{"compound": "MnCo", "space_group": "Pmma", "system": "(100) surface, 7.8 Å film", "method": "PBEsol+DMFT", "electronic heat capacity coefficient [mJ/(mol K²)]": 13.194}
{"compound": "YTiZn4", "space_group": "F-43m", "method": "r2SCAN", "ΔE_hull [meV atom⁻¹]": 69, "cohesive energy [eV/atom]": 2.75, "N(E_F) [per eV per atom]": 0.51, "band-structure Sommerfeld coefficient γ_band [mJ/(mol K²)]": 7.20, "density [g/cm³]": 6.50}